Formula, Symmetry, Theory, G [GPa], Young's modulus [GPa], Transverse contraction ratio, Mass density [g cm⁻³], K [GPa], Universal anisotropic index
Sc4RuIn3, P4/mmm, DFT (r2SCAN), 38.9, 101, 0.30, 6.23, 81.7, 3.7
orthorhombic RhSbS3, "Pnma, no. 62", DFT (r2SCAN), 34.6, 85.4, 0.24, 5.31, 50.5, 0.83